First-principles data

r2SCAN gives MnCo2Ru [P4/mmm] a states at the Fermi level per eV per atom of its element (Mn 3d) of 0.18, a states at the Fermi level per eV per atom of its element (Co 3d) of 0.63 and a states at the Fermi level per eV per atom of its element (Ru 4d) of 0.85.